Formula; Symmetry; Case; Theory; Remark; Energy of formation [eV]
tetragonal ordered Ga0.75Al0.25N; I-42m, No. 121; neutral Ga vacancy (V(Ga)) (site 2 of 2), 32-atom supercell, referenced to the pure elements; DFT (PBEsol); -; 7.23
rhombohedral AlGa2CrO6; R3, No. 146; neutral Ga vacancy (V(Ga)) (site 1 of 2), 40-atom supercell, referenced to the pure elements; r2SCAN meta-GGA; doubtful; 5.91
Pb3SnSe2Te2; R3m; neutral Sn-on-Se antisite (next to 6 Pb), 32-atom cell, from the pure elements; HSE06 hybrid DFT; doubtful: it includes the strain energy of another functional's geometry; 2.92
trigonal CuScY; P31m, No. 157; neutral Cu vacancy (V(Cu)) (3-fold site), 27-atom supercell, referenced to the pure elements; HSE06 hybrid DFT; doubtful: it includes the strain energy of another functional's geometry; 1.03
zinc-blende ZnSe; F-43m; neutral Zn vacancy, Zn-rich; r2SCAN meta-GGA; -; 3.74
triclinic Al3In4P4As3; P1, No. 1; neutral In vacancy (V(In)) (site 1 of 4), 28-atom supercell, referenced to the pure elements; DFT (PBEsol); -; 3.61
orthorhombic Sn3CaSe4; Cmmm, No. 65; neutral Sn-on-Se antisite defect (Sn(Se)) (next to 1 Ca and 5 Sn), 32-atom supercell, referenced to the pure elements; r2SCAN meta-GGA; -; 2.50
trigonal Sc3C2; P-3m1, No. 164; neutral C vacancy (V(C)), supercell of 35 atoms, under carbon-rich conditions; r2SCAN+D3(BJ); -; 0.87
orthorhombic STO; Imma, No. 74; neutral Ti vacancy (V(Ti)), Ti-rich; r2SCAN meta-GGA; -; 14.22
orthorhombic Nb7Ta5; Cmmm, No. 65; neutral Ta vacancy (V(Ta)) (site 1 of 3), supercell of 24 atoms, under niobium-rich conditions; DFT (PBEsol); -; 3.09
CsKCdSn; Amm2; neutral K-on-Cs antisite, 32-atom cell, from the pure elements; r2SCAN meta-GGA; -; -0.01
La2PtPd5; Pbam; neutral La vacancy, 32-atom cell, from the pure elements; r2SCAN meta-GGA; -; 5.21
rhombohedral AuAg6; R-3m, No. 166; neutral Ag vacancy (V(Ag)), 6c position, (x, y, z) = (0, 0, 0.43), silver-rich environment; r2SCAN meta-GGA; -; 0.45
AuAlS2; R-3m; neutral S vacancy, 64-atom cell, from the pure elements; MS1; doubtful: it includes the strain energy of another functional's geometry; 2.00
ScAgSn2Se4; P2/m; neutral Sc-on-Sn antisite (site 2 of 2), 32-atom cell, from the pure elements; r2SCAN meta-GGA; -; -3.03
NbW2S3Se3; P3m1; neutral W vacancy (site 2 of 2), 36-atom cell, from the pure elements; rVV10; -; 4.37